DFT results

At the r²SCAN level, Ga3AlO3 [P21/c] shows a unit-cell volume of 745.4 Å³ and a number of formula units Z of 8.